With r2SCAN, we obtain for Pb3Sn2S3Se2 (R3m) a unit cell volume (hexagonal axes) of 806.9 Å³ and a number of atoms in the cell of 30.

With PBEsol, we obtain for rock-salt PbSe a unit cell volume (8 atoms) of 227.4 Å³ and a volume per atom of 28.42 Å³.

Calculations on Zr4OsRu3Fe4Sn4 (P-43m) with r²SCAN+rVV10 yield a cell volume (16 atoms) of 251.6 Å³.

With PET-OMat-S (machine-learned potential), we obtain for CuPt-ordered InGaAs2 (R3m) a volume of the conventional unit cell (hexagonal axes, 12 atoms) of 321.3 Å³.

With HSE06, we obtain for URh2Si2 (I4/mmm) a unit cell volume of 162.1 Å³, a number of atoms in the cell of 10 and a volume per atom of 16.21 Å³.

Calculations on Hf3SnO8 (P2) with r2SCAN yield a conventional cell volume of 145.9 Å³ and a number of atoms in the cell of 12.

Calculations on TaMo (I4/mmm) with r2SCAN yield a unit-cell volume of 267.0 Å³ and a number of formula units Z of 8.

With PBEsol, we obtain for LiTi2Fe2Rh4Ga3 (P-3m1) a unit cell volume of 153.0 Å³, a number of formula units Z of 1 and a volume per atom of 12.75 Å³.